DFT results

PBEsol+DMFT run on tetragonal CrFe2Pt (I-4m2) finished: linear specific heat coefficient γ = 42.52 mJ/(mol K²)
PBEsol+DMFT run on tetragonal Ni5PbAs (P4/mmm), in the Ni5GeAs lattice finished: linear specific heat coefficient γ = 13.160 mJ/(mol K²)
PBEsol+DMFT run on tetragonal Ta2V (P4/nmm) finished: linear specific heat coefficient γ = 12.801 mJ/(mol K²)
PBEsol+DMFT run on orthorhombic Mo2RhPt (Cmmm) finished: linear specific heat coefficient γ = 8.500 mJ/(mol K²)
PBEsol+DMFT run on Ti8ZnPt3 (C2/m) finished: linear specific heat coefficient γ = 23.27 mJ/(mol K²)
PBEsol+DMFT run on corundum-type V2O3 (R-3c), +2.4% uniaxial strain along [0001], other dimensions held finished: linear specific heat coefficient γ = 82.05 mJ/(mol K²)
PBEsol+DMFT run on cubic MgYNiCu (F-43m) finished: linear specific heat coefficient γ = 6.744 mJ/(mol K²)
PBEsol+DMFT run on orthorhombic CaFeRhP2 (F222), F222-ordered finished: linear specific heat coefficient γ = 9.080 mJ/(mol K²)
PBEsol+DMFT run on trigonal TiWAlC (P-3m1) finished: linear specific heat coefficient γ = 3.272 mJ/(mol K²)
PBEsol+DMFT run on rhombohedral La2Mn17 (R-3m) finished: linear specific heat coefficient γ = 206.3 mJ/(mol K²)
PBEsol+DMFT run on orthorhombic Sc2Ni2Sn (Cmmm) finished: linear specific heat coefficient γ = 7.795 mJ/(mol K²)
PBEsol+DMFT run on cubic TiVCr4 (F-43m) finished: linear specific heat coefficient γ = 11.382 mJ/(mol K²)